First-principles data

With PBEsol, we obtain for BaLaCoRuO$_6$ [No. 82] (remark: another spin order may be lower) a magnetic moment of 5.88 μB/formula unit.